Calculated properties

MgGaAlTe$_3$Se (P1); r²SCAN; Frohlich binding (hole): 26 meV; Frohlich binding (electron): 17 meV
lithium niobite (R3m); r²SCAN; Frohlich binding (hole): 50 meV; Frohlich binding (electron): 115 meV
monoclinic distrontium silicate; r²SCAN; Frohlich binding (hole): 378 meV; Frohlich binding (electron): 140 meV
yttrium orthotantalate (P2$_1$/c); r²SCAN; Frohlich binding (hole): 342 meV; Frohlich binding (electron): 272 meV